DFT results

formula & symmetry & case & theory & result \\
\hline
CaCs2ClI3 & #71 & - & PBEsol & Θ_D (elastic) 115.3 K \\
Cu2B2SeS3 & #5 & (30-1) slab, outermost layer S, subsurface Cu, from the bulk band edges & r²SCAN & surface electron affinity 3.47 eV \\